Q: What does r²SCAN+rVV10 give for HgGeTe (P3m1)?
A: The molar heat capacity at constant volume at 50 K is 47.7 J/(mol K), the molar heat capacity at constant volume at 100 K is 65.4 J/(mol K), the molar heat capacity at constant volume at 200 K is 72.3 J/(mol K), the molar heat capacity at constant volume at 298 K is 73.5 J/(mol K), the molar heat capacity at constant volume at 600 K is 74.4 J/(mol K) and the molar heat capacity at constant volume at 1000 K is 74.7 J/(mol K).

Task: estimate the r2SCAN result for Sr8MgPt2 (C2/m).
Answer: energy above the convex hull 87 meV/atom, cohesive energy of the solid 2.85 eV atom⁻¹, total density of states (TDOS) at E$_{F}$ 0.87 per eV per atom, Sommerfeld parameter γ from the bare DOS at E$_{F}$ 22.4 mJ/(mol K²), mass density 4.31 g/cm³ and formation energy with SOC -0.337 eV atom⁻¹

Q: What does r2SCAN give for La2Rh5Ga4 (Fmmm)?
A: The energy above the convex hull is 35 meV/atom, the cohesive energy of the solid is 5.07 eV atom⁻¹, the total density of states (TDOS) at E$_{F}$ is 0.41 per eV per atom, the Sommerfeld parameter γ from the bare DOS at E$_{F}$ is 10.6 mJ/(mol K²) and the mass density is 8.70 g/cm³.

Q: What does PBEsol+DMFT give for MoCo2Al (Fm-3m)?
A: The electronic heat capacity coefficient is 49.68 mJ/(mol K²).

Task: estimate the a learned potential, quasi-harmonic to first order, at constant pressure, on a structure that the potential relaxed and DFT didn't result for PmPd$_{5}$P (promethium palladium phosphide) (P4/mmm).
Answer: C$_{p}$ at 300 K (MLIP) 169.4 J/(mol K)

Task: estimate the self-consistent phonons (a learned potential corrected by r²SCAN, on DFT's structure as the potential relaxed it when warm) result for Zr$_{3}$AlC$_{2}$ MAX phase (P6$_{3}$/mmc) (temperature: 300).
Answer: vibrational entropy at 300 K from SCPH with an r2SCAN-corrected machine-learning potential 128.4 J/(mol K), temperature above which the structure is dynamically stable by SCPH with a machine-learning potential corrected to r2SCAN 0.0 K and σ^A (300 K, SCPH, r2SCAN-corrected MLIP, no zero-point motion) 0.14

Task: estimate the r²SCAN+rVV10 result for Ba2GaSe4 (P21/m).
Answer: energy above the convex hull 35 meV/atom, cohesive energy of the solid 4.27 eV atom⁻¹, total density of states (TDOS) at E$_{F}$ 0.07 per eV per atom, Sommerfeld parameter γ from the bare DOS at E$_{F}$ 1.19 mJ/(mol K²) and mass density 5.27 g/cm³

Task: estimate the r²SCAN+rVV10 result for CsRbPo5 (Cm).
Answer: energy above the convex hull 2 meV/atom, cohesive energy of the solid 2.56 eV atom⁻¹, total density of states (TDOS) at E$_{F}$ 0.05 per eV per atom, Sommerfeld parameter γ from the bare DOS at E$_{F}$ 0.91 mJ/(mol K²), mass density 6.91 g/cm³ and formation energy with SOC -0.528 eV atom⁻¹

Q: What does r2SCAN give for Sc$_{3}$RhIn$_{2}$ intermetallic (Cmmm)?
A: The energy above the convex hull is 62 meV/atom, the cohesive energy of the solid is 4.39 eV atom⁻¹, the total density of states (TDOS) at E$_{F}$ is 0.57 per eV per atom, the Sommerfeld parameter γ from the bare DOS at E$_{F}$ is 8.04 mJ/(mol K²) and the mass density is 6.32 g/cm³.

Q: What does r²SCAN+rVV10 give for glassy Si-B-O-N (cation ratio Si:B = 52:48, N/(N+O) = 0.21) (remark: a learned potential made the glass)?
A: The vibrational entropy at 300 K is 1.54 k_B per atom and the zero-point energy is 118 meV/atom.

Q: What does r2SCAN give for MnPd$_{2}$Ag intermetallic (I4/mmm)?
A: The energy above the convex hull is 45 meV/atom, the cohesive energy of the solid is 3.88 eV atom⁻¹, the total density of states (TDOS) at E$_{F}$ is 0.32 per eV per atom, the Sommerfeld parameter γ from the bare DOS at E$_{F}$ is 3.04 mJ/(mol K²) and the mass density is 10.05 g/cm³.

Task: estimate the PBEsol+DMFT result for Mg$_{2}$ScNi$_{9}$ intermetallic (R-3m).
Answer: electronic heat capacity coefficient 61.91 mJ/(mol K²)